Calculated properties

With hybrid DFT (HSE06), we obtain for WO3 (Pbcm) a longest O bond length in the first coordination shell of 1.886 angstrom.